[r2SCAN] Rb2BaP2O6 (C2/m): O 2p electron count per atom (filled states) = 5.1, occupied O 2p band center relative to the valence band maximum = -2.64 eV
[r2SCAN] strontium selenite (SrSeO3) (P1): ⟨q_Bader⟩(Sr) = 1.68 e, ⟨q_Bader⟩(Se) = 2.03 e, ⟨q_Bader⟩(O) = -1.24 e
[OFR2] CeNi (R-3m): volume per atom = 17 Å³ per atom
[r²SCAN+rVV10] Ba3BiGa (C2/m): degree of spin polarisation at the Fermi energy = -67 %
[r2SCAN] In4Pd (P4/mmm): real part of the dielectric function at 633 nm = -22, ε″(633 nm) = 18
[LDA] La3S3Sc2Se3Y (Cm), lattice parameters set to La3YLu2Se3S3 values: DOS near E_F (about ±0.4 eV) = 0.539 states/eV per atom
[r2SCAN] K2Au(IO3)5 (Cmc21): volume per atom = 17 Å³ per atom
[r²SCAN with HSE06 band edges] RhSbSe (P213), V_Rh, in the growth regime where the defect forms most readily: formation energy E_f of the defect with charge 0 for a Fermi level at the top of the valence band = 2.21 eV, formation energy E_f of the defect with charge -1 for a Fermi level at the top of the valence band = 2.81 eV, formation energy E_f of the defect with charge -2 for a Fermi level at the top of the valence band = 3.73 eV, formation energy E_f of the defect with charge -3 for a Fermi level at the top of the valence band = 4.69 eV
[r2SCAN] K2O12RhTe3 (R-3m): calculated E_g^dir = 0.40 eV, calculated band gap with SOC = 0.23 eV
[DFT (HSE06)] MgMo2O4 (Fd-3m): HSE06 band gap before the G0W0 quasiparticle correction = 2.72 eV
[r2SCAN] fergusonite lutetium niobate: E_form = -3.4 eV atom⁻¹
[r²SCAN + SOC] shannonite (dilead oxycarbonate), n-type carriers: (S²σ/τ)_max at room temperature = 14 ×10¹⁰ W/(m K² s), (S²σ/τ)_max at T = 600 K = 26 ×10¹⁰ W/(m K² s), (S²σ/τ)_max at T = 900 K = 31 ×10¹⁰ W/(m K² s)
[LDA] AlCa2N4 (I4/mmm): DOS near E_F (about ±0.2 eV) = 0.861 states/eV per atom
[r2SCAN] CCuO5Sr2 (I4/m): d_NN(C–O) = 1.28 Å, d_NN(Cu–O) = 1.95 Å, d_NN(Sr–O) = 2.50 Å
[HSE06] InO4W (Cmmm): high-frequency relative permittivity = 4.77, refractive index n = 2.18, Δn = 0.285, below-gap reflectance = 0.138, electronic contribution to the polarizability = 9.66 Å³ per formula unit
[HSE06] rutile tin dioxide, (V_Sn–Sb_Sn) defect complex (remark: the host may rearrange around Sb_Sn–v_Sn(0); Sb_Sn–v_Sn can rearrange into a lower defect): spin magnetic moment in the 0 charge state = 1 μ_B
[r²SCAN with HSE06 band edges] Zn4SeS3 (P-43m), Mn on Zn's site: trap level E_t − E_v (0/+) = 0.12 eV, trap depth E_c − E_t (0/+) = 2.90 eV
[r²SCAN+rVV10] non-crystalline aluminum scandium oxide (Sc/(Al+Sc) = 0.33) (remark: a learned potential made the glass): optical dielectric constant = 3.29, static dielectric constant = 12.1
[HSE06] Hf3O8Zr (P1), hafnium 4f7/2 core state: core-level binding energy referenced to the VBM = 13.65 eV
[r2SCAN] CaMnNdO6Ti (Pc): ρ_calc = 5.53 g/cm3, formation energy with respect to competing phases = 26 meV atom⁻¹
[r²SCAN + SOC] Al3FeGe2La3 (P-62m): magnetocrystalline anisotropy coefficient = -0.60 MJ/m³, magnetocrystalline energy = -0.76 meV per magnetic atom
[r²SCAN + SOC] monoclinic lithium metatitanate, n-type carriers: Seebeck coefficient (1e+18 cm⁻³ doping, 600 K) = -770 uV/K, Seebeck coefficient (1e+19 cm⁻³ doping, 600 K) = -572 uV/K, Seebeck coefficient (1e+20 cm⁻³ doping, 600 K) = -375 uV/K, Seebeck coefficient (1e+21 cm⁻³ doping, 600 K) = -188 uV/K
[HSE06] orthorhombic disilicon dinitride oxide, Cl hopping between interstitial positions, charge state +1 (remark: this method missed its lab check): energy barrier to migration along [0 0 1] = 0.81 eV
[LDA] CrMgS4Sc (Imma), Hf_Sc, 1 out of 4 (remark: doubtful: the moment doesn't fit the electron count, so bands are partly filled on this k-mesh): total magnetization of the cell = 12.56 μ_B, maximum site-projected spin moment = 2.959 μ_B
[r2SCAN] GaAlP2 (I-42d), temperature: 300: lattice contribution to the c-axis thermal conductivity at room temperature from Boltzmann transport theory at the r2SCAN level = 46.64 W/m-K, r2SCAN isotope effect P = (κ_pure − κ_nat)/κ_nat on the lattice thermal conductivity at room temperature = 1.9 %
[r²SCAN+rVV10] amorphous Sn29Zn29In28Ge14 oxide (remark: a learned potential made the glass): harmonic heat capacity at 500 K = 0.476 J g⁻¹ K⁻¹, harmonic heat capacity at 600 K = 0.491 J g⁻¹ K⁻¹
[r²SCAN+rVV10] orthorhombic BaSiO3 (001) on a cubic GaP (100) substrate: interfacial work of separation = 0.91 J/m2, shortest nearest-neighbor distance across the interface = 1.92 Å, interface dipole potential = -2.41 eV
[r2SCAN] BiTi2 (I4/mmm): ratio of absorption cross-section to particle volume for a small sphere suspended in water at wavelengths of 400 to 700 nm = 12 μm²/μm³, ratio of absorption cross-section to particle volume for a small sphere suspended in water at wavelengths of 700 to 1350 nm = 3.7 μm²/μm³
[r2SCAN] Ge2Pd2Sr (I4/mmm): hyperbolic spectral bandwidth Δ(ħω) = 0.00 eV, mean interband ε″ (800–2500 nm) = 19
[HSEsol+SOC] orthorhombic AsCu3S4: calculated energy gap between occupied and unoccupied states = 1.277 eV
[r2SCAN] NbPd2Sn2Y (Pmn21): electric field gradient V_zz at Y = 1.96 ×10²¹ V/m², quadrupole asymmetry parameter for yttrium = 0.88, electric field gradient V_zz at Nb = 2.53 ×10²¹ V/m², quadrupole asymmetry parameter for niobium = 0.94, absolute value of eQV_zz/h at the niobium nucleus = 19.6 MHz, highest Nb NQR frequency = 3.02 MHz
[r2SCAN] Ag2AuIn (F-43m): real part of the dielectric function at 633 nm = -6.7, ε″(633 nm) = 4.8